First-principles data

At the DFT (r2SCAN) level, Ba4ZrRu3O12 [#166] shows a volume of the conventional unit cell (hexagonal axes) of 844.2 Å³ and a number of atoms in the cell of 60.
At the DFT (PBEsol) level, ordered Ta0.5Nb0.5As2 [#1] shows a unit-cell volume (6 atoms) of 106.0 Å³.
According to PET-OMAD-S (machine-learned potential), LiGe [I41/a] has a unit cell volume (Z = 16) of 533.7 Å³ and a volume per atom of 16.68 Å³.
According to DFT (r2SCAN), Sc3PdCu [P4/nmm] has a conventional cell volume (10 atoms) of 189.7 Å³.
At the DFT (LDA) level, MgAl2Ga [I-4m2] shows a cell volume (8 atoms) of 137.4 Å³ and a volume per atom of 17.18 Å³.
According to DFT (LDA), CaCdV2O7 [#5] has a cell volume (22 atoms) of 305.3 Å³.
At the DFT (r2SCAN) level, NpTi2O6 [#12] shows a unit-cell volume of 222.8 Å³ and a number of formula units Z of 2.
According to rSCAN, Ta2AuGa [Cmm2] has a unit-cell volume of 137.2 Å³ and a number of formula units Z of 2.
At the PET-OMat-S (machine-learned potential) level, Cu2Al2Te3S [C2] shows a volume of the conventional unit cell of 405.5 Å³ and a number of formula units Z of 2.
According to HSE06+D3, SiSe2 [#15] has a unit cell volume of 1226 Å³, a number of formula units Z of 16 and a volume per atom of 25.54 Å³.
According to GFN1-xTB (tight binding), Ag2IBr [#123] has a volume of the conventional unit cell of 108.3 Å³, a number of formula units Z of 1 and a volume per atom of 27.07 Å³.
At the r²SCAN+rVV10 level, Ru2GaAl [Fm-3m] shows a unit cell volume of 212.2 Å³ and a number of formula units Z of 4.
According to PET-MAD-S 1.6 (machine-learned potential), In3GaTe4 [#166] has a volume of the conventional unit cell (hexagonal axes) of 697.0 Å³ and a number of formula units Z of 3.
According to OFR2, WCoPt [#44] has a unit cell volume of 81.13 Å³ and a number of atoms in the cell of 6.
At the SevenNet-0 (machine-learned potential) level, Nb2O5 [#25] shows a unit cell volume (Z = 2) of 182.6 Å³.
According to DFT (LDA), YScP2 [#123] has a volume of the unit cell (4 atoms) of 78.47 Å³ and a volume per atom of 19.62 Å³.
At the DFT (r2SCAN) level, NaIrSbO6 [#13] shows a unit-cell volume (Z = 2) of 239.6 Å³.
At the DFT (r2SCAN) level, SnGe3Se3Te [#160] shows a unit cell volume (hexagonal axes) of 621.9 Å³ and a number of formula units Z of 3.
At the DFT (PBE) level, ZnCuRh4O8 [#216] shows a conventional cell volume (56 atoms) of 639.9 Å³.
According to DFT (r2SCAN), Sn2Cd6S7Se [#156] has a volume of the conventional unit cell (16 atoms) of 444.4 Å³.
According to DFT (r2SCAN), Sr2MgPt4Sb3 [#115] has a unit-cell volume of 227.1 Å³ and a number of atoms in the cell of 10.
According to OFR2, NiPd4Au6 [C2/m] has a unit cell volume of 344.1 Å³ and a number of atoms in the cell of 22.
At the PET-OMat-S (machine-learned potential) level, ZrVTi2Ge2Si6 [#5] shows a unit cell volume (Z = 2) of 358.3 Å³ and a volume per atom of 14.93 Å³.
According to MACE-MPA-0 (machine-learned potential), Zr2PbO3 [#187] (remark: doubtful: it relaxed to a cell whose proportions differ from the given one's by over 8%) has a unit cell volume (6 atoms) of 103.1 Å³.
At the DFT (r2SCAN) level, In2Al5N4 [#156] shows a unit cell volume (Z = 1) of 154.4 Å³ and a volume per atom of 14.04 Å³.
At the DFT (r2SCAN) level, K2AuF [#166] shows a unit-cell volume (hexagonal axes, 12 atoms) of 312.3 Å³.
At the MACE-MPA-0 (machine-learned potential) level, NaK2TlBr4 [Cmmm] shows a cell volume V of 567.0 Å³, a number of atoms in the cell of 16 and a volume per atom of 35.44 Å³.
At the DFT (PBE) level, Ru2CoNiSi8 [#160] shows a conventional cell volume (hexagonal axes, 36 atoms) of 507.3 Å³ and a volume per atom of 14.09 Å³.
According to r²SCAN+D4, LiOH·3H2O [P1] has a cell volume (12 atoms) of 80.88 Å³.
According to rev-vdW-DF2, TiRuIrAl [#216] has a volume of the conventional unit cell (16 atoms) of 224.1 Å³.
At the DFT (r2SCAN) level, BaCu2AlS4 [#121] shows a cell volume (16 atoms) of 335.9 Å³.
According to optB88-vdW, Zr6CuSi2 [#189] has a cell volume V (Z = 1) of 176.0 Å³.